Calculated properties

Compound; Symmetry; Method; Result
Ga2Pd7Sr3; R-3m; r²SCAN; "Drude plasma energy ħΩ_p 3.32 eV; √⟨v_F²⟩ 5.01 ×10⁵ m/s; electrical resistivity times electron MFP 23.6 ×10⁻¹⁶ Ω m²; minimum plasma frequency 2.65 eV; largest principal plasma frequency 4.37 eV; ρλ product along the best axis 14.7 ×10⁻¹⁶ Ω m²"
GeRu; Pm-3m; r²SCAN; "Drude plasma energy ħΩ_p 6.52 eV; √⟨v_F²⟩ 11.2 ×10⁵ m/s; electrical resistivity times electron MFP 13.4 ×10⁻¹⁶ Ω m²"
P2Pd8Zn3; Cmmm; r²SCAN; "Drude plasma energy ħΩ_p 4.07 eV; √⟨v_F²⟩ 6.49 ×10⁵ m/s; electrical resistivity times electron MFP 21.2 ×10⁻¹⁶ Ω m²; minimum plasma frequency 3.69 eV; largest principal plasma frequency 4.41 eV; ρλ product along the best axis 19.2 ×10⁻¹⁶ Ω m²"
BaAg6Sn4; P-6m2; r²SCAN; "Drude plasma energy ħΩ_p 4.59 eV; √⟨v_F²⟩ 6.70 ×10⁵ m/s; electrical resistivity times electron MFP 17.1 ×10⁻¹⁶ Ω m²; minimum plasma frequency 4.22 eV; largest principal plasma frequency 5.25 eV; ρλ product along the best axis 13.6 ×10⁻¹⁶ Ω m²"
Ga3IrMg; P21/m; r²SCAN; "Drude plasma energy ħΩ_p 4.26 eV; √⟨v_F²⟩ 6.69 ×10⁵ m/s; electrical resistivity times electron MFP 19.3 ×10⁻¹⁶ Ω m²; minimum plasma frequency 3.49 eV; largest principal plasma frequency 4.77 eV; ρλ product along the best axis 15.2 ×10⁻¹⁶ Ω m²"
Sr4PdBi2Sb2; C2/m; r2SCAN+rVV10; "Drude plasma energy ħΩ_p 0.84 eV; √⟨v_F²⟩ 3.91 ×10⁵ m/s; electrical resistivity times electron MFP 283 ×10⁻¹⁶ Ω m²; minimum plasma frequency 0.63 eV; largest principal plasma frequency 1.05 eV; ρλ product along the best axis 187 ×10⁻¹⁶ Ω m²"
Ba2Zn4AlGe3; P-4m2; r²SCAN; "Drude plasma energy ħΩ_p 3.88 eV; √⟨v_F²⟩ 7.15 ×10⁵ m/s; electrical resistivity times electron MFP 26.8 ×10⁻¹⁶ Ω m²; minimum plasma frequency 1.41 eV; largest principal plasma frequency 4.65 eV; ρλ product along the best axis 19.5 ×10⁻¹⁶ Ω m²"
Ni4P4Ti2Zr; Pm; r²SCAN; "Drude plasma energy ħΩ_p 1.08 eV; √⟨v_F²⟩ 1.84 ×10⁵ m/s; electrical resistivity times electron MFP 87.2 ×10⁻¹⁶ Ω m²; minimum plasma frequency 0.90 eV; largest principal plasma frequency 1.23 eV; ρλ product along the best axis 71.1 ×10⁻¹⁶ Ω m²"
SrNiSb; C2/m; r2SCAN+rVV10; "Drude plasma energy ħΩ_p 3.10 eV; √⟨v_F²⟩ 3.76 ×10⁵ m/s; electrical resistivity times electron MFP 22.6 ×10⁻¹⁶ Ω m²; minimum plasma frequency 1.44 eV; largest principal plasma frequency 4.01 eV; ρλ product along the best axis 16.7 ×10⁻¹⁶ Ω m²"
CTi6Zn; R-3; r²SCAN; "Drude plasma energy ħΩ_p 2.13 eV; √⟨v_F²⟩ 1.75 ×10⁵ m/s; electrical resistivity times electron MFP 20.5 ×10⁻¹⁶ Ω m²; minimum plasma frequency 2.13 eV; largest principal plasma frequency 2.14 eV; ρλ product along the best axis 20.1 ×10⁻¹⁶ Ω m²"
Ba6RhPd2Au; R3; r²SCAN; "Drude plasma energy ħΩ_p 2.03 eV; √⟨v_F²⟩ 3.42 ×10⁵ m/s; electrical resistivity times electron MFP 44.7 ×10⁻¹⁶ Ω m²; minimum plasma frequency 1.81 eV; largest principal plasma frequency 2.41 eV; ρλ product along the best axis 33.0 ×10⁻¹⁶ Ω m²"
Ir3La4; C2/m; r²SCAN; "Drude plasma energy ħΩ_p 3.26 eV; √⟨v_F²⟩ 4.32 ×10⁵ m/s; electrical resistivity times electron MFP 21.2 ×10⁻¹⁶ Ω m²; minimum plasma frequency 3.19 eV; largest principal plasma frequency 3.33 eV; ρλ product along the best axis 20.2 ×10⁻¹⁶ Ω m²"
Sc2Fe2CP2; C2/m; r²SCAN; "Drude plasma energy ħΩ_p 2.53 eV; √⟨v_F²⟩ 2.60 ×10⁵ m/s; electrical resistivity times electron MFP 21.6 ×10⁻¹⁶ Ω m²; minimum plasma frequency 2.06 eV; largest principal plasma frequency 2.92 eV; ρλ product along the best axis 17.4 ×10⁻¹⁶ Ω m²"
CuNbSc; P4/nmm; r²SCAN; "Drude plasma energy ħΩ_p 4.11 eV; √⟨v_F²⟩ 4.05 ×10⁵ m/s; electrical resistivity times electron MFP 12.5 ×10⁻¹⁶ Ω m²; minimum plasma frequency 3.35 eV; largest principal plasma frequency 4.45 eV; ρλ product along the best axis 10.3 ×10⁻¹⁶ Ω m²"
Y3Pd4Ga2; C2/m; r²SCAN; "Drude plasma energy ħΩ_p 3.77 eV; √⟨v_F²⟩ 4.07 ×10⁵ m/s; electrical resistivity times electron MFP 15.6 ×10⁻¹⁶ Ω m²; minimum plasma frequency 2.47 eV; largest principal plasma frequency 4.75 eV; ρλ product along the best axis 10.2 ×10⁻¹⁶ Ω m²"
Pd2PtRhV2; Pmc21; r²SCAN; "Drude plasma energy ħΩ_p 2.00 eV; √⟨v_F²⟩ 1.69 ×10⁵ m/s; electrical resistivity times electron MFP 22.9 ×10⁻¹⁶ Ω m²; minimum plasma frequency 1.42 eV; largest principal plasma frequency 2.60 eV; ρλ product along the best axis 14.3 ×10⁻¹⁶ Ω m²"